Calculations on monoclinic Zn₃Pd₂Sr₂ in C2/m with r²SCAN yield an absorption cross section per particle volume (C_abs/V) for a small sphere immersed in water, 400 to 700 nm of 30 μm²/μm³ and an absorption cross section per particle volume (C_abs/V) for a small sphere immersed in water, 700 to 1350 nm of 5.7 μm²/μm³.

Calculations on rhombohedral Hf₂GeTe₂ in R3̄m with r2SCAN+D4 yield an energy barrier for interlayer sliding of 2.99 meV/Å^2 and an interlayer sliding barrier (at the harder gap if there are two) of 2.99 meV/Å^2.

With r²SCAN, we obtain for a (201) slab of tetragonal InCu₂Y₂ in P4/mbm (Cu termination above Y) a surface energy of 1.1 J m-2.

Calculations on the (010) surface of Pt5NiGeSi2 in Amm2 (5.8 Å film) with HSE06 (remark: doubtful: it includes the strain energy of another functional's geometry) yield a surface energy of 1.8 J m-2.